DFT results

* orthorhombic Zn3MgS2Se2 [Pmm2]: HSE12s unit cell volume 177.7 Å³, number of formula units Z 1
* MAX-phase GaTi2N: DFT (r2SCAN) unit cell volume (8 atoms) 103.4 Å³
* rhombohedral MgCaF2I2 [R-3m]: DFT-PBE unit cell volume (hexagonal axes) 609.3 Å³, number of atoms in the cell 18
* tetragonal ReLiO2F4 [P-421m]: r²SCAN+rVV10 unit cell volume 189.0 Å³, number of atoms in the cell 16